DFT results

At the r2SCAN level, In2 Mg3 Zn2 (C2/m) shows a ⟨V$_{Bader}$⟩(Mg) of 8.0 Å3, a ⟨V$_{Bader}$⟩(Zn) of 26.0 Å3 and a ⟨V$_{Bader}$⟩(In) of 34.8 Å3.

According to r2SCAN, Na8Si7O18 (R-3m) has a ⟨V$_{Bader}$⟩(Na) of 7.7 Å3, a ⟨V$_{Bader}$⟩(Si) of 2.8 Å3 and a ⟨V$_{Bader}$⟩(O) of 15.8 Å3.